{"compound": "PtAu4", "space_group": "I4/m", "method": "r2SCAN", "cell volume V [Å³]": 170.2, "number of atoms in the cell": 10, "volume per atom [Å³]": 17.02}
{"compound": "Sr3Ca3Mn5TiO18", "space_group": "P3", "method": "r2SCAN+U", "conventional cell volume [Å³]": 324.3, "number of formula units Z": 1, "volume per atom [Å³]": 10.81}
{"compound": "Cs2MgCdBr6", "space_group": "P-3m1", "method": "PBEsol", "unit-cell volume [Å³]": 328.3, "number of atoms in the cell": 10}
{"compound": "Fe6Al8Si3Te8", "space_group": "P2/c", "method": "r2SCAN", "unit-cell volume [Å³]": 1124, "number of atoms in the cell": 50}
{"compound": "fcc Ir", "space_group": "Fm-3m", "method": "vdW-DF2", "conventional cell volume (4 atoms) [Å³]": 62.99}
{"compound": "ordered Mg0.5Hg0.5O", "space_group": "Pmmn", "method": "BEEF-vdW", "unit cell volume (8 atoms) [Å³]": 105.3}
{"compound": "ZrPdPtSi2", "space_group": "I-4m2", "method": "MACE-MPA-0 (machine-learned potential)", "unit cell volume (10 atoms) [Å³]": 158.6}
{"compound": "Li2Nb3O3", "space_group": "Amm2", "method": "r2SCAN", "cell volume V [Å³]": 1883, "number of atoms in the cell": 160, "volume per atom [Å³]": 11.77}
{"compound": "Pd3Au", "space_group": "I4/mmm", "method": "EAM (force field)", "cell volume V [Å³]": 122.2, "number of formula units Z": 2}
{"compound": "Rh2CrGa", "space_group": "Fm-3m", "method": "r2SCAN", "volume of the unit cell [Å³]": 217.9, "number of formula units Z": 4, "volume per atom [Å³]": 13.62}
{"compound": "Ho2NBr3", "space_group": "C2/m", "method": "optB86b-vdW", "unit-cell volume (Z = 4) [Å³]": 599.0}
{"compound": "YHf4Mn5", "space_group": "P4/mmm", "method": "PBEsol", "volume of the conventional unit cell (Z = 1) [Å³]": 161.0, "volume per atom [Å³]": 16.10}
{"compound": "tetragonal strontium titanate", "space_group": "I4/mcm", "method": "rigid-ion Morse (force field)", "remark": "doubtful", "unit cell volume (Z = 4) [Å³]": 241.4}
{"compound": "W3Sn", "space_group": "Pm-3n", "method": "r2SCAN", "unit cell volume [Å³]": 133.5, "number of formula units Z": 2, "volume per atom [Å³]": 16.69}
{"compound": "MgVO3", "space_group": "Cmcm", "method": "PET-OMat-S+D3(BJ) (machine-learned potential)", "cell volume V (20 atoms) [Å³]": 284.9}
{"compound": "PdCuAsO", "space_group": "P4/nmm", "method": "PBEsol", "conventional cell volume (8 atoms) [Å³]": 130.1}